Calculated properties

NbCeGe3 (space group P63/mmc) / r²SCAN / calculated band gap 0.00 eV
orthorhombic TcSrO3 / r²SCAN / Neel temperature 793 K / mean field temperature 1060 K / Curie Weiss temperature -942 K / magnon bandwidth 218 meV / fastest magnon speed 78 km/s; vs lab value: TcSrO3 (perovskite): Néel temperature = 1023 K
Rh2MgSi(001) slab (space group Cmcm), film thickness 14.0 Å / PBEsol / surface energy 2.20 J/m²
V2Al (space group Cmcm), +3% biaxial strain in the (010) plane / PET-MAD-S 1.6 (machine-learned potential) / volume 14.1 Å³ per atom
IrRh2Y5 (space group Pbam) / r²SCAN / resistivity times mean free path along worst axis 32.0 ×10⁻¹⁶ Ω m²
Pt9ZrSc2 (space group P4/mmm) / r²SCAN / mean interband ε2 from 800 to 2500 nm 19
CrPt5 (space group Cmmm), (010) surface, 11.7 Å film / r²SCAN / work function 5.44 eV
Bi2GeTe4 (space group R-3m), holes / HSE06 + spin-orbit coupling / highest power factor over relaxation time (300 K) 16 ×10¹⁰ W/(m K² s) / highest power factor over relaxation time (600 K) 42 ×10¹⁰ W/(m K² s) / highest power factor over relaxation time (900 K) 67 ×10¹⁰ W/(m K² s)